K2Rb2OBr2 [I4/mmm, No. 139] by GGA-PBEsol → cell volume 455.7 Å³, number of formula units Z 2, volume per atom 32.55 Å³
Sn3CoHf2 [Cmmm, No. 65] by SevenNet-0 (machine-learned potential) → cell volume (Z = 2) 278.8 Å³, volume per atom 23.23 Å³
AlScB2N4 [Pm, No. 6] by r²SCAN → cell volume 70.61 Å³, number of formula units Z 1, volume per atom 8.826 Å³
Ni3Mg3P4 [P-43m, No. 215] by DFT-LDA → cell volume (10 atoms) 155.4 Å³, volume per atom 15.54 Å³
VZr2N3 [C2/m, No. 12] by GGA-PBEsol → cell volume (12 atoms) 131.7 Å³
PbNa [P4/mmm, No. 123] by RPBE → cell volume 60.92 Å³, number of formula units Z 1, volume per atom 30.46 Å³
Cd16Hg16O31S [Cm, No. 8] by r2SCANh → cell volume (Z = 2) 2080 Å³
Zn2MgO3 [Cmc21, No. 36] by SevenNet-l3i5 (machine-learned potential) → cell volume 296.6 Å³, number of atoms in the cell 24, volume per atom 12.36 Å³
cubic ZrSrO3 by GGA-PBEsol → cell volume 70.46 Å³, number of atoms in the cell 5
CSi3 [P-4m2, No. 115] by GFN1-xTB (tight binding) → cell volume 64.16 Å³, number of atoms in the cell 4
Hf6FeTe2 [P-62m] by r²SCAN → cell volume 183.5 Å³, number of formula units Z 1
Au6La5Sr [Cmmm, No. 65] by MACE-MPA-0 (machine-learned potential) → cell volume 653.2 Å³, number of atoms in the cell 24, volume per atom 27.22 Å³